With PBE, we obtain for γ-silicon nitride a volume of the unit cell (Z = 8) of 472.6 Å³.
Calculations on F4MgPb (Cmcm) with PBEsol yield a volume of the unit cell (24 atoms) of 326.6 Å³.
With r2SCAN, we obtain for titanium ditelluride (TiTe2) (Pa-3) a volume of the unit cell (12 atoms) of 332.4 Å³.
Calculations on Sn7SiO16 (C2) with r2SCANh yield a volume of the unit cell of 535.7 Å³, a number of formula units Z of 2 and a volume per atom of 11.16 Å³.
Calculations on TaWO4 (I41md) with PET-OMat-S (machine-learned potential) (remark: doubtful: it relaxed to a cell whose proportions differ from the given one's by over 8%) yield a volume of the unit cell of 302.2 Å³ and a number of atoms in the cell of 24.
Calculations on CeNa2S4Y (P2/m) with r2SCAN yield a volume of the unit cell of 190.2 Å³ and a number of formula units Z of 1.
Calculations on Zr5Al2C3 (R-3m) with PBEsol yield a volume of the unit cell (hexagonal axes) of 486.1 Å³ and a number of formula units Z of 3.
Calculations on BaMoO6W (P312) with MACE-MPA-0 (machine-learned potential) yield a volume of the unit cell of 148.7 Å³ and a number of formula units Z of 1.